In2Sr5 in Ibam, no. 72 / r²SCAN / modulus of rigidity 14.4 GPa / Young's modulus 35.2 GPa / Poisson coefficient 0.22 / D_calc 3.92 g/cm³ / bulk modulus (K) 21.2 GPa / universal anisotropy index A^U 0.11
PtGdGe in Pnma, no. 62, 155Gd Mössbauer spectroscopy / r²SCAN / Gd Mössbauer isomer shift with respect to a source in SmPd3 0.47 mm/s / Mössbauer quadrupole coupling of gadolinium 0.72 mm/s / principal component of the electric field gradient at the gadolinium site 1.64 ×10²¹ V/m² / η of the EFG at Gd 0.55
In5P2AsSb2 in R3m, no. 160 / MACE-MPA-0 (machine-learned potential) / mean atomic volume 30.8 A^3/atom
AlIr2Mo in P4/mmm, no. 123 / GGA-PBEsol / elastic stiffness coefficient c13 209.0 GPa / elastic stiffness coefficient c33 416.2 GPa / elastic stiffness coefficient c44 200.4 GPa / VRH Poisson's ratio 0.256 / polycrystalline longitudinal sound velocity 5.852 km/s / transverse elastic wave velocity in the polycrystal 3.353 km/s
Al2BAs3 in P3m1, no. 156, at p = 3 GPa / GLLB-SC / theoretical lowest direct band-gap energy E_dir 0.922 eV
Cu3Pt in I4/mmm, no. 139 / LDA / mean density of states in a window of roughly ±0.2 eV centred on EF 0.264 states/eV per atom / structural energy difference relative to the Pm-3m form 3.12 meV per atom
ThMgSe3 in Cmcm, no. 63 / r²SCAN / minimum magnesium–selenium bond distance d_min 2.58 Å / minimum thorium–selenium bond distance d_min 2.94 Å
glassy Si0.51B0.34Y0.15O0.69N0.71 / r²SCAN+rVV10 (remark: a learned potential made the glass) / material density 3.075 g/cm³ / Young's modulus 128.898 GPa / mean cation coordination number 4.024 / mean bond length ⟨d⟩ 1.792 Å / formation energy -1.991 eV/atom
SnIn2MgAs4 in I-42m, no. 121, tin on the indium site / r²SCAN+rVV10 with HSE06 band edges / E(+/0) - E_VBM 0.91 eV / E_CBM - E(+/0) 0.01 eV
amorphous Ta51Zr26Ti23 oxide / r²SCAN (remark: a learned potential made the glass) / DC dielectric constant 18.788
GaIrGe2 in Cmcm, no. 63 / r²SCAN / number of electrons in occupied 4s states per Ge atom 1.4 / occupied Ge 4s band centre relative to EF -9.23 eV / number of electrons in occupied 4p states per Ge atom 2.6 / occupied Ge 4p band centre relative to EF -4.91 eV
MoCuO4-III, Mo 3d core electrons, reference: molybdenum, in space group 229 / r²SCAN / BE relative to the VBM 230.23 eV / XPS chemical shift 2.33 eV / core-level shift excluding final-state screening 1.17 eV / final-state contribution to the core-level shift 1.15 eV